Calculated properties

Ge<sub>2</sub>Se<sub>3</sub>S in Cm, No. 8; r2SCAN+rVV10 and r2SCAN; centre of the most intense infrared absorption band: 244 1/cm; absolute infrared intensity of the most intense band: 468 km/mol; total IR intensity: 1162 km/mol; highest longitudinal-optic (LO) polar mode frequency: 415 1/cm
NdY<sub>3</sub>S<sub>6</sub> in P2<sub>1</sub>/m, No. 11; r²SCAN; centre of the most intense infrared absorption band: 192 1/cm; absolute infrared intensity of the most intense band: 1180 km/mol; total IR intensity: 5521 km/mol; highest longitudinal-optic (LO) polar mode frequency: 364 1/cm
La<sub>6</sub>UO<sub>12</sub> in R-3, No. 148; r²SCAN; centre of the most intense infrared absorption band: 303 1/cm; absolute infrared intensity of the most intense band: 4493 km/mol; total IR intensity: 18322 km/mol; highest longitudinal-optic (LO) polar mode frequency: 611 1/cm
BaAu<sub>2</sub>GeSe<sub>2</sub>S<sub>2</sub> in C2, No. 5; r2SCAN+rVV10 and r2SCAN; centre of the most intense infrared absorption band: 365 1/cm; absolute infrared intensity of the most intense band: 315 km/mol; total IR intensity: 1259 km/mol; highest longitudinal-optic (LO) polar mode frequency: 380 1/cm